According to r2SCAN meta-GGA, Y8C3OS4 in R-3m, #166 has a stiffness coefficient c11 of 215 GPa, a stiffness coefficient c12 of 60.9 GPa, a stiffness coefficient c13 of 64.4 GPa, a stiffness coefficient c33 of 209 GPa, a stiffness coefficient c44 of 90.0 GPa and a stiffness coefficient c14 of -14.5 GPa. At the r2SCAN meta-GGA level, Zr3RuO in Cmcm shows a stiffness coefficient c11 of 294 GPa, a stiffness coefficient c12 of 119 GPa, a stiffness coefficient c13 of 98.3 GPa, a stiffness coefficient c22 of 243 GPa, a stiffness coefficient c23 of 128 GPa and a stiffness coefficient c33 of 277 GPa. According to r2SCAN meta-GGA, Ca3SiO5 in P63mc, #186 has a stiffness coefficient c11 of 211 GPa, a stiffness coefficient c12 of 82.0 GPa, a stiffness coefficient c13 of 61.1 GPa, a stiffness coefficient c33 of 141 GPa and a stiffness coefficient c44 of 49.5 GPa. According to r²SCAN+rVV10, La5BiS4 in I4/mmm, #139 has a stiffness coefficient c11 of 125 GPa, a stiffness coefficient c12 of 78.2 GPa, a stiffness coefficient c13 of 20.5 GPa, a stiffness coefficient c33 of 187 GPa, a stiffness coefficient c44 of 23.4 GPa and a stiffness coefficient c66 of 82.9 GPa. According to r2SCAN meta-GGA, Mg3Au4Al in P4/mmm, #123 has a stiffness coefficient c11 of 166 GPa, a stiffness coefficient c12 of 51.8 GPa, a stiffness coefficient c13 of 92.5 GPa, a stiffness coefficient c33 of 117 GPa, a stiffness coefficient c44 of 57.5 GPa and a stiffness coefficient c66 of 16.4 GPa. At the r2SCAN meta-GGA level, Sr2CrPt3As4 in P-4m2, #115 shows a stiffness coefficient c11 of 149 GPa, a stiffness coefficient c12 of 64.0 GPa, a stiffness coefficient c13 of 81.1 GPa, a stiffness coefficient c33 of 160 GPa, a stiffness coefficient c44 of 44.4 GPa and a stiffness coefficient c66 of 32.8 GPa. According to r2SCAN meta-GGA, Ba2Sr3Ca2 in C2/m, #12 has a stiffness coefficient c11 of 17.8 GPa, a stiffness coefficient c12 of 9.5 GPa, a stiffness coefficient c13 of 6.3 GPa, a stiffness coefficient c22 of 18.1 GPa, a stiffness coefficient c23 of 9.8 GPa and a stiffness coefficient c33 of 20.7 GPa. At the r²SCAN+U level, MnSi2O5 in C2/c, #15 shows a stiffness coefficient c11 of 159 GPa, a stiffness coefficient c12 of 119 GPa, a stiffness coefficient c13 of 88.8 GPa, a stiffness coefficient c22 of 420 GPa, a stiffness coefficient c23 of 141 GPa and a stiffness coefficient c33 of 365 GPa. At the r²SCAN+rVV10 level, C12H12N2O2S in P-1, #2 shows a stiffness coefficient c44 of 9.5 GPa, a stiffness coefficient c55 of 8.2 GPa, a stiffness coefficient c66 of 3.4 GPa, a stiffness coefficient c14 of 0.7 GPa, a stiffness coefficient c15 of -1.6 GPa and a stiffness coefficient c16 of 0.3 GPa. At the r2SCAN meta-GGA level, K2SO3 in P-3m1, #164 shows a stiffness coefficient c11 of 62.2 GPa, a stiffness coefficient c12 of 25.9 GPa, a stiffness coefficient c13 of 22.9 GPa, a stiffness coefficient c33 of 41.2 GPa, a stiffness coefficient c44 of 8.1 GPa and a stiffness coefficient c14 of 4.1 GPa. At the r2SCAN meta-GGA level, SrCu2O3 in Cmmm shows a stiffness coefficient c11 of 292 GPa, a stiffness coefficient c12 of 145 GPa, a stiffness coefficient c13 of 31.7 GPa, a stiffness coefficient c22 of 306 GPa, a stiffness coefficient c23 of 42.4 GPa and a stiffness coefficient c33 of 111 GPa. At the r2SCAN meta-GGA level, Nb2O3 in C2/c, #15 shows a stiffness coefficient c11 of 347 GPa, a stiffness coefficient c12 of 144 GPa, a stiffness coefficient c13 of 178 GPa, a stiffness coefficient c22 of 451 GPa, a stiffness coefficient c23 of 188 GPa and a stiffness coefficient c33 of 301 GPa. At the r2SCAN meta-GGA level, LaIrPt in Imma, #74 shows a stiffness coefficient c44 of 29.4 GPa, a stiffness coefficient c55 of 41.2 GPa and a stiffness coefficient c66 of 30.1 GPa. At the r²SCAN+rVV10 level, KMo3Te3 in P63/m shows a stiffness coefficient c11 of 42.0 GPa, a stiffness coefficient c12 of 17.3 GPa, a stiffness coefficient c13 of 18.4 GPa, a stiffness coefficient c33 of 193 GPa and a stiffness coefficient c44 of 23.7 GPa. According to r²SCAN+rVV10, C16H12N2S2 in P21/m has a stiffness coefficient c46 of -4.7 GPa. According to r2SCAN meta-GGA, Mg2CdO3 in Cc, #9 has a stiffness coefficient c44 of 33.8 GPa, a stiffness coefficient c55 of 31.4 GPa, a stiffness coefficient c66 of 48.1 GPa, a stiffness coefficient c15 of 24.1 GPa, a stiffness coefficient c25 of -19.7 GPa and a stiffness coefficient c35 of 0.5 GPa. At the r²SCAN+rVV10 level, C7H16F3NO3S in P-1, #2 shows a stiffness coefficient c45 of 0.9 GPa, a stiffness coefficient c46 of -0.1 GPa and a stiffness coefficient c56 of -0.2 GPa. At the r2SCAN meta-GGA level, Ni3Bi4 in C2/m, #12 shows a stiffness coefficient c46 of 6.9 GPa. According to r2SCAN meta-GGA, Zr2CoAs in P21/m, #11 has a stiffness coefficient c46 of 8.9 GPa. At the r2SCAN meta-GGA level, La3NiPt in P21/m, #11 shows a stiffness coefficient c44 of 19.3 GPa, a stiffness coefficient c55 of 19.2 GPa, a stiffness coefficient c66 of 15.0 GPa, a stiffness coefficient c15 of -5.8 GPa, a stiffness coefficient c25 of -0.4 GPa and a stiffness coefficient c35 of -8.8 GPa. According to r2SCAN meta-GGA, Y8As3PSe4 in R-3m, #166 has a stiffness coefficient c11 of 152 GPa, a stiffness coefficient c12 of 41.1 GPa, a stiffness coefficient c13 of 55.0 GPa, a stiffness coefficient c33 of 129 GPa, a stiffness coefficient c44 of 68.3 GPa and a stiffness coefficient c14 of -21.1 GPa. At the r2SCAN meta-GGA level, Nb2CoB2 in Immm shows a stiffness coefficient c44 of 208 GPa, a stiffness coefficient c55 of 211 GPa and a stiffness coefficient c66 of 182 GPa. According to r²SCAN+rVV10, PdSeO3 in C2/m has a stiffness coefficient c44 of 25.7 GPa, a stiffness coefficient c55 of 25.8 GPa, a stiffness coefficient c66 of 29.5 GPa, a stiffness coefficient c15 of -1.1 GPa, a stiffness coefficient c25 of 7.4 GPa and a stiffness coefficient c35 of -1.7 GPa. According to r2SCAN meta-GGA, Y5Rh in C2/m, #12 has a stiffness coefficient c11 of 88.7 GPa, a stiffness coefficient c12 of 29.5 GPa, a stiffness coefficient c13 of 22.1 GPa, a stiffness coefficient c22 of 111 GPa, a stiffness coefficient c23 of 32.6 GPa and a stiffness coefficient c33 of 72.2 GPa.